{"compound": "triclinic C17H13BF2N2O", "space_group": "P-1, triclinic", "method": "r2SCAN+rVV10", "ΔH_f [eV/atom]": -0.3}
{"compound": "tetragonal Co2AlSi", "space_group": "P4/mmm, tetragonal", "method": "r2SCAN meta-GGA", "ΔH_f [eV/atom]": -0.5}
{"compound": "Ca2CoO2Cl2", "space_group": "I4/mmm", "method": "rev-vdW-DF2", "ΔH_f [eV/atom]": -2.3}
{"compound": "triclinic Ti3Ni7", "space_group": "P-1, triclinic", "method": "r2SCAN meta-GGA", "ΔH_f [eV/atom]": -0.4}
{"compound": "rhombohedral Nb2FeCoSnSb", "space_group": "R3m, rhombohedral", "method": "r2SCAN+rVV10", "ΔH_f [eV/atom]": -0.3}
{"compound": "tetragonal BaLaFeNbO6", "space_group": "I-4, tetragonal", "method": "r2SCAN+U", "ΔH_f [eV/atom]": -3.1}
{"compound": "BaMgAu2", "space_group": "R-3m", "method": "DFT (PBEsol)", "ΔH_f [eV/atom]": -0.6}
{"compound": "triclinic C24H24B2O6", "space_group": "P-1, triclinic", "method": "r2SCAN+rVV10", "ΔH_f [eV/atom]": -0.3}
{"compound": "HfZrNi4Cu6", "space_group": "Immm", "method": "PET-OMat-S (machine-learned potential)", "ΔH_f [eV/atom]": -0.2}
{"compound": "monoclinic Mg3ZnS3Te", "space_group": "Pm, monoclinic", "method": "r2SCAN meta-GGA", "ΔH_f [eV/atom]": -1.3}
{"compound": "orthorhombic YPd4As2", "space_group": "Cmmm, orthorhombic", "method": "r2SCAN meta-GGA", "ΔH_f [eV/atom]": -0.7}
{"compound": "tetragonal La2PdPt3Sn4", "space_group": "P-4m2, tetragonal", "method": "r2SCAN meta-GGA", "ΔH_f [eV/atom]": -1.0}
{"compound": "ScNiIrSi3", "space_group": "I4/mmm", "method": "r2SCAN meta-GGA", "ΔH_f [eV/atom]": -0.8}
{"compound": "monoclinic La5Co3NbO13", "space_group": "P2_1, monoclinic", "method": "r2SCAN+U", "ΔH_f [eV/atom]": -3.0}
{"compound": "tetragonal Hf2Ni2AlSb", "space_group": "I-42d, tetragonal", "method": "r2SCAN meta-GGA", "ΔH_f [eV/atom]": -0.7}
{"compound": "monoclinic In2Ti2O7", "space_group": "C2/m, monoclinic", "method": "DFT (PBEsol)", "ΔH_f [eV/atom]": -2.4}
{"compound": "RbLiO2", "space_group": "P63/mmc", "method": "RPA@r2SCAN", "ΔH_f [eV/atom]": -1.3}
{"compound": "hexagonal Co12Ni3Pd", "space_group": "P-6m2, hexagonal", "method": "HSE06 hybrid DFT", "remark": "doubtful: it includes the strain energy of another functional's geometry", "ΔH_f [eV/atom]": 0.0}
{"compound": "CaIrAu", "space_group": "Imma", "method": "PET-OMAD-S (machine-learned potential)", "ΔH_f [eV/atom]": -0.5}
{"compound": "orthorhombic Cd4HgS4Te", "space_group": "Imm2, orthorhombic", "method": "r2SCAN meta-GGA", "ΔH_f [eV/atom]": -0.6}
{"compound": "Na3NpF8", "space_group": "I4/mmm", "lab value": "formation enthalpy = -3714 kJ/mol (298.15 K, derived from reaction data)", "method": "r2SCAN+U", "ΔH_f [eV/atom]": -3.3}
{"compound": "K4AgCl5", "space_group": "I4", "method": "PET-OMAD-S (machine-learned potential)", "ΔH_f [eV/atom]": -1.7}
{"compound": "Ni2Ga2Sn", "space_group": "P-3m1", "method": "SCAN+rVV10", "ΔH_f [eV/atom]": -0.3}
{"compound": "monoclinic Ti2Al3Ag3", "space_group": "Pm, monoclinic", "method": "r2SCAN meta-GGA", "remark": "doubtful: the cells may differ in a second way, such as a distortion that only some of them made, so their differences needn't come from the stated change", "ΔH_f [eV/atom]": -0.2}